Simulation summary

| Formula | Space group | Case | Method | Result |
|---|---|---|---|---|
| Ag3IrCl7 | Cm | 193Ir Mössbauer effect | r2SCAN+rVV10 | δ_IS (Ir, rel. to Ir metal) -1.51 mm/s |
| FeCo2Ir | P4/mmm | 193Ir Mössbauer effect | DFT (r2SCAN) | δ_IS (Ir, rel. to Ir metal) 0.69 mm/s |
| Y3RhIrPtZn3 | P-6 | 193Ir Mössbauer effect | DFT (r2SCAN) | δ_IS (Ir, rel. to Ir metal) 2.12 mm/s |
| Na3In3IrO8 | R-3m | 193Ir Mössbauer effect | DFT (r2SCAN) | δ_IS (Ir, rel. to Ir metal) -0.84 mm/s |
| Rb2NaIrH6 | Fm-3m | 193Ir Mössbauer effect | DFT (r2SCAN) | δ_IS (Ir, rel. to Ir metal) -0.02 mm/s; ΔE_Q(Ir) 0.00 mm/s |
| SrTaIr2Al | I-4m2 | 193Ir Mössbauer effect | DFT (r2SCAN) | δ_IS (Ir, rel. to Ir metal) 2.24 mm/s |
| CoIr2Ga4 | R-3m | 193Ir Mössbauer effect | DFT (r2SCAN) | δ_IS (Ir, rel. to Ir metal) 0.36 mm/s |
| KCaIrH6 | F-43m | 193Ir Mössbauer effect | DFT (r2SCAN) | δ_IS (Ir, rel. to Ir metal) 0.41 mm/s; ΔE_Q(Ir) 0.00 mm/s |
| UIrGa5 | P4/mmm | 193Ir Mössbauer effect | DFT (r2SCAN) | δ_IS (Ir, rel. to Ir metal) 0.01 mm/s |
| W2NiIr | Pmmm | 193Ir Mössbauer effect | DFT (r2SCAN) | δ_IS (Ir, rel. to Ir metal) 1.03 mm/s |
| IrPdIn2 | Fm-3m | 193Ir Mössbauer effect | DFT (r2SCAN) | δ_IS (Ir, rel. to Ir metal) -0.77 mm/s; ΔE_Q(Ir) 0.00 mm/s |
| IrPd5 | Cmmm | 193Ir Mössbauer spectrum | DFT (r2SCAN) | δ_IS (Ir, rel. to Ir metal) 0.00 mm/s |
| LaY2Mg3RhIr2 | Amm2 | 193Ir Mössbauer spectrum | DFT (r2SCAN) | δ_IS (Ir, rel. to Ir metal) 2.28 mm/s |